Calculated properties

Calculations on CaYAuTe2Se (Cmcm) with r2SCAN+rVV10 yield a C11 of 93.9 GPa, a C12 of 35.1 GPa, a C13 of 28.5 GPa, a C22 of 86.3 GPa, a C23 of 37.1 GPa and a C33 of 85.0 GPa.
With r2SCAN+U, we obtain for NiP2O7 (R-3) a C11 of 160 GPa, a C12 of 12.6 GPa, a C13 of 59.7 GPa, a C33 of 299 GPa, a C44 of 55.1 GPa and a C14 of -15.9 GPa.
With DFT-r2SCAN, we obtain for delta-Ni3Sb a C11 of 285 GPa, a C12 of 144 GPa, a C13 of 136 GPa, a C22 of 262 GPa, a C23 of 162 GPa and a C33 of 264 GPa.
With DFT-r2SCAN, we obtain for CuCa (P21/m, #11) a C44 of 22.9 GPa, a C55 of 19.8 GPa, a C66 of 25.3 GPa, a C15 of -1.3 GPa, a C25 of 0.0 GPa and a C35 of 1.3 GPa.
With r2SCAN+rVV10, we obtain for C14H16N2O6Zn (P-1, #2) a C24 of 0.9 GPa, a C25 of -1.6 GPa, a C26 of -2.9 GPa, a C34 of 0.4 GPa, a C35 of -7.7 GPa and a C36 of -3.5 GPa.
With r2SCAN+U, we obtain for Sr3ZnCoO6 (C2/c) a C11 of 207 GPa, a C12 of 66.7 GPa, a C13 of 116 GPa, a C22 of 222 GPa, a C23 of 80.6 GPa and a C33 of 177 GPa.
With r2SCAN+U, we obtain for CuCr2(P2O7)2 (P21/c) a C44 of 41.6 GPa, a C55 of 47.3 GPa, a C66 of 74.1 GPa, a C15 of -19.2 GPa, a C25 of -3.7 GPa and a C35 of -15.3 GPa.
With DFT-r2SCAN, we obtain for VMoIr6 (P-6m2) a C11 of 651 GPa, a C12 of 203 GPa, a C13 of 206 GPa, a C33 of 692 GPa and a C44 of 179 GPa.
Calculations on TaTi3Hf2N6 (C2/m, #12) with DFT-r2SCAN yield a C46 of 37.0 GPa.
Calculations on Ir3MnY2 (R-3m, #166) with DFT-r2SCAN yield a C11 of 294 GPa, a C12 of 110 GPa, a C13 of 109 GPa, a C33 of 290 GPa, a C44 of 54.4 GPa and a C14 of 10.6 GPa.
Calculations on C10H14ClMnN5O5 (P-1, #2) with r2SCAN+rVV10 yield a C45 of 0.5 GPa, a C46 of 1.1 GPa and a C56 of 1.2 GPa.
With DFT-r2SCAN, we obtain for RhTi3Zr2 (R-3m, #166) a C11 of 206 GPa, a C12 of 79.5 GPa, a C13 of 99.4 GPa, a C33 of 220 GPa, a C44 of 41.9 GPa and a C14 of 10.7 GPa.